crystal & symmetry & method & result \\
\hline
Mn$_4$Co$_2$Ga$_2$C & I4/mmm & r2SCAN meta-GGA & conventional cell volume 216.2 Å³; number of atoms in the cell 18 \\
diamond cubic Si & Fd-3m & SCAN & conventional cell volume (8 atoms) 159.8 Å³; volume per atom 19.98 Å³ \\
MgZn$_3$S$_3$Se & R3m & AM05 & conventional cell volume (hexagonal axes) 503.6 Å³; number of formula units Z 3 \\
Na$_2$LiSbTe$_4$ & I$\bar{4}$ & DFT-LDA & conventional cell volume (Z = 2) 501.4 Å³; volume per atom 31.34 Å³ \\
CsMgBr3 & P63/mmc & r2SCAN meta-GGA & conventional cell volume (10 atoms) 331.6 Å³ \\
BaNbP$_2$ & R$\bar{3}$m & GGA-PBEsol & conventional cell volume (hexagonal axes, 12 atoms) 259.1 Å³ \\
WCoP & P2$_1$/m & r2SCAN meta-GGA & conventional cell volume 215.8 Å³; number of atoms in the cell 18 \\
scandium sesquisulfide & R$\bar{3}$c & r2SCAN meta-GGA & conventional cell volume (hexagonal axes) 635.4 Å³; number of atoms in the cell 30 \\